* indium aluminum sulfide (InAlS2) [C2/c]: r2SCAN+rVV10 compression modulus 26 GPa
* intermetallic SrAg6Zn2 [P4/mmm]: r2SCAN meta-GGA compression modulus 73 GPa
* manganese cobalt nickel arsenide (Mn4CoNi3As4) [P-43m]: r2SCAN meta-GGA compression modulus 123 GPa
* NiMgSiO4 [Pnma]: r2SCAN+U compression modulus 149 GPa
* CoMn2SiO4 [Cm]: r2SCAN+U compression modulus 105 GPa
* GaY8As3Se4 [R-3m]: r2SCAN meta-GGA compression modulus 76 GPa
* intermetallic HfIrZn [Pnma]: r2SCAN meta-GGA compression modulus 173 GPa
* yttrium arsenide (Y6As5) [C2/m]: DFT (PBEsol) compression modulus 71 GPa
* intermetallic ScPtAgAl [F-43m], cell parameters taken from ScPtCuAl: DFT (PBEsol) compression modulus 200 GPa
* titanium molybdenum boride (Ti3MoB4) [Pm]: r2SCAN meta-GGA compression modulus 243 GPa
* NiIn2 [Fm-3m]: r2SCAN meta-GGA compression modulus 92 GPa
* calcium gold silicide (CaAu2Si2) [I4/mmm]: r2SCAN meta-GGA compression modulus 104 GPa
* Rb2ZnF2I2 [I4/mmm]: SevenNet-0 (machine-learned potential) compression modulus 13 GPa
* cobalt manganese vanadium oxide (CoMn2VO6) [R3]: SevenNet-0 (machine-learned potential) compression modulus 113 GPa
* Sc2IrNi2Pt [C2/c]: PET-OMat-S (machine-learned potential) compression modulus 169 GPa
* zirconium vanadium silicide (Zr3V5Si) [C2/m]: r2SCAN meta-GGA compression modulus 107 GPa
* barium manganese nickel phosphide (BaMnNiP2) [I-4m2]: r2SCAN meta-GGA compression modulus 68 GPa
* HfSeH2 [R3m]: MACE-MPA-0 (machine-learned potential) compression modulus 83 GPa
* intermetallic WFeIr2 [P4/mmm], cell parameters taken from NbFeIr2: DFT (PBEsol) compression modulus 305 GPa
* intermetallic FrMnBi [P4/nmm]: DFT (PBEsol) compression modulus 14 GPa
* cesium magnesium chloride (CsMgCl3) [P6_3/mmc]: r2SCAN+rVV10 compression modulus 20 GPa
* Li2SiSe3 [Imm2]: SevenNet-l3i5 (machine-learned potential) compression modulus 31 GPa
* La5SbS4 [I4/mmm]: r2SCAN+rVV10 compression modulus 77 GPa
* lutetium iron cobalt carbide (Lu4FeCo3C4) [P-4m2]: r2SCAN meta-GGA compression modulus 139 GPa